DFT results

Formula; Space group; Theory; Result
defect chalcopyrite HgGa2Se4; -; PET-OMAD-S (machine-learned potential); "unit cell volume (Z = 2) 354.2 Å³; volume per atom 25.30 Å³"
trigonal Y2GaSiI2; P3m1; r2SCAN; unit cell volume (6 atoms) 173.4 Å³
monoclinic K2Na2SiO4; C2/m; r²SCAN+D3(BJ); "cell volume V 238.3 Å³; number of atoms in the cell 18"
orthorhombic CsCuHfSe3; Cmcm; r²SCAN+rVV10; "unit cell volume (Z = 4) 624.7 Å³; volume per atom 26.03 Å³"
tetragonal PbLa2Nb2O9; I4/mmm; r2SCAN; "cell volume 392.9 Å³; number of atoms in the cell 28"
monoclinic Zn4S3Se; Pm; LDA; "unit cell volume 309.0 Å³; number of formula units Z 2"
orthorhombic FeNiB2; Pmc2_1; PBEsol; "cell volume V 61.41 Å³; number of formula units Z 2"
rutile (TiO2); -; r2SCAN; "volume of the unit cell 62.41 Å³; number of atoms in the cell 6; volume per atom 10.40 Å³"
monoclinic Na2In2GeSe6; Cc; LAK; volume of the unit cell (44 atoms) 1321 Å³
beta-MoB2; -; PET-OMat-S (machine-learned potential); "unit-cell volume (hexagonal axes, Z = 6) 165.5 Å³; volume per atom 9.197 Å³"
rock-salt TiC; Fm-3m; OFR2; "cell volume 80.48 Å³; number of atoms in the cell 8"
monoclinic MnSnO4; P2_1/c; r²SCAN+rVV10; "volume of the conventional unit cell 126.6 Å³; number of atoms in the cell 12"